DFT results

compound & symmetry & functional & remark & result \\
\hline
Ag1 Au3 Cs3 Rb1 & R-3m & r²SCAN+rVV10 & - & total moment μ_tot 0.00 μB per formula unit \\
BaNb2O6 & Pmma & HSE & - & net magnetic moment 0.00 μB/formula unit \\
Ba1 Bi1 Sn2 & Cm & r²SCAN & - & total spin moment 0.00 μB per formula unit \\
Ge1 O2 Sr1 & P21/m & r²SCAN & - & magnetic moment per formula unit 0.00 μB \\
La11TcTe12S6 & Cm & r²SCANh & - & total magnetic moment 0.00 μB/formula unit \\
MnPO4 & Pnma & r²SCAN+U & - & net moment 4.00 μB/formula unit \\
Ca1 La3 N2 Ni2 & Amm2 & r²SCAN & - & net moment m per formula unit 0.00 Bohr magnetons \\
GeReF8 & P4/mmm & r²SCAN+rVV10 & - & net moment per formula unit 0.00 μB \\
MnCoGe2 & Pmn21 & r²SCAN & the magnetic order is undecided & net moment m per formula unit 4.0 Bohr magnetons \\
Mn2 O6 Tc1 Ti1 & R3 & r²SCAN & - & net moment m per formula unit 7.0 Bohr magnetons \\
Fe3 Si2 Tm1 & Pmmn & r²SCAN & 4f moments left out & net moment m per formula unit 5.3 Bohr magnetons \\
Br2 F2 U1 & C2/m & r²SCAN+rVV10 & - & magnetic moment 2.0 μB per formula unit \\